Computed values

formula; space group; functional; result
Fe9Ge (iron germanide); C2/m; r2SCAN; "Fermi-level DOS projected onto Fe 3d orbitals (per eV per Fe atom) 0.38; Fermi-level DOS projected onto Ge 4s orbitals (per eV per Ge atom) 0.044; Fermi-level DOS projected onto Ge 4p orbitals (per eV per Ge atom) 0.23"
TiRuPt; Amm2; r2SCAN; "Fermi-level DOS projected onto Ti 3d orbitals (per eV per Ti atom) 0.55; Fermi-level DOS projected onto Ru 4d orbitals (per eV per Ru atom) 0.94; Fermi-level DOS projected onto Pt 5d orbitals (per eV per Pt atom) 0.34"